With PET-MAD-S 1.6 (machine-learned potential), we obtain for NaK5Se3 [P-62m, hexagonal] a conventional cell volume (9 atoms) of 319.4 Å³.
Calculations on LuLa [P-6m2] with PET-OMat-S (machine-learned potential) yield a unit cell volume of 66.84 Å³ and a number of formula units Z of 1.
Calculations on Pb2BeMgAs4 [I-4, tetragonal] with SevenNet-l3i5 (machine-learned potential) yield a unit cell volume of 431.3 Å³ and a number of atoms in the cell of 16.
With DFT (r2SCAN), we obtain for antiperovskite InSc3N [Pm-3m, cubic] a volume of the conventional unit cell of 88.40 Å³ and a number of formula units Z of 1.
Calculations on CO2 [P6_222, hexagonal] with PET-OMat-S (machine-learned potential) yield a cell volume (Z = 3) of 74.49 Å³.
With PET-OMat (a learned potential that was trained on PBE), at its own relaxed structure and not DFT's, we obtain for cubic Mg2Si a volume of the unit cell (12 atoms) of 258.0 Å³.
With rev-vdW-DF2, we obtain for Sn3MoSe8 [P3m1, trigonal] a volume of the unit cell of 299.8 Å³ and a number of atoms in the cell of 12.
Calculations on ordered Sn1.5Si1.5C [Pmm2, orthorhombic] with DFT-PBEsol yield a cell volume V (8 atoms) of 153.6 Å³.
Calculations on PbGeSeO6 [P312, trigonal] with MACE-MPA-0 (machine-learned potential) yield a unit cell volume of 120.0 Å³, a number of atoms in the cell of 9 and a volume per atom of 13.33 Å³.
Calculations on C8H24Cl4N2Pd [P4_2/mnm, tetragonal] with r2SCAN+rVV10 yield a volume of the conventional unit cell (78 atoms) of 818.2 Å³.
Calculations on CaCsSb [P4/nmm, tetragonal] with r2SCAN+rVV10 yield a unit-cell volume of 255.5 Å³ and a number of atoms in the cell of 6.
Calculations on Zn2HgMgS4 [Pm, monoclinic] with DFT (r2SCAN) yield a cell volume (8 atoms) of 174.5 Å³.
With PET-OMAD-S (machine-learned potential), we obtain for InP a cell volume V of 203.4 Å³ and a number of formula units Z of 4.
With DFT-PBEsol, we obtain for IrCuS2 [C2/m, monoclinic] a cell volume of 261.4 Å³, a number of formula units Z of 4 and a volume per atom of 16.34 Å³.
Calculations on Li2BeC2O6 [P1, triclinic] with DFT (r2SCAN) yield a cell volume V of 102.4 Å³, a number of formula units Z of 1 and a volume per atom of 9.310 Å³.
Calculations on layered double perovskite Bi2CdCs4Cl12 with PET-OMAD-S (machine-learned potential) yield a unit cell volume (hexagonal axes) of 1827 Å³, a number of atoms in the cell of 57 and a volume per atom of 32.04 Å³.
With DFT (r2SCAN), we obtain for Hf3GeSi2O12 [I4_1/a, tetragonal] a cell volume of 714.2 Å³ and a number of atoms in the cell of 72.
Calculations on InGaCs2I6 [P4/mmm, tetragonal] with MACE-MPA-0 (machine-learned potential) yield a unit cell volume (10 atoms) of 447.6 Å³.
Calculations on GaAl3Ge4O14 [P1, triclinic] with DFT (r2SCAN) yield a conventional cell volume (22 atoms) of 255.9 Å³.
With DFT-PBEsol, we obtain for Ca2SiS4 [Ama2, orthorhombic] a unit-cell volume (Z = 4) of 612.6 Å³.
Calculations on FeMn3Mo2 [R-3m, rhombohedral] with DFT (r2SCAN) (remark: doubtful) yield a unit cell volume (hexagonal axes, Z = 3) of 222.6 Å³.
Calculations on Sn3BaS4 [Cmmm, orthorhombic] with PET-OMat-S (machine-learned potential) yield a volume of the conventional unit cell (Z = 2) of 437.1 Å³ and a volume per atom of 27.32 Å³.
Calculations on Ga2LiNaSi4O12 [C2, monoclinic] with DFT (r2SCAN) yield a unit-cell volume of 412.4 Å³ and a number of formula units Z of 2.
Calculations on PdCo5 [C2/m, monoclinic] with DFT (r2SCAN) yield a conventional cell volume (Z = 2) of 139.1 Å³.